Computed values

Compound & Symmetry & Case & Method & Remark & top zone-centre optical mode [cm^-1] \\
\hline
CdZn2Se3 & P3m1 & at 3 GPa & HISS & without LO-TO splitting & 249 \\